DFT-PBEsol run on Na₅LiBi₂O₈ (space group Cmmm, No. 65) (remark: doubtful: it relaxed to a cell whose proportions differ from the given one's by over 8%) finished: onset energy of strong light absorption (abs. coeff. 10/μm) = 1.996 eV, reflectivity R(λ = 589 nm) = 20.55 %, optical constant n at 589 nm = 2.518, optical extinction coefficient at a wavelength of 589 nm = 0.547, optical constant n at 193 nm = 1.675, optical extinction coefficient at a wavelength of 193 nm = 1.183